Crystal; Space group; Theory; E_inv (r2SCAN, negative for inverted bands) [eV]
LaCoAl4; Pmma; r2SCAN with spin-orbit coupling; -2.96